Calculated properties

According to MACE-MPA-0 (machine-learned potential), SrCaPt2Ga [C2] has a volume of the conventional unit cell (10 atoms) of 228.8 Å³.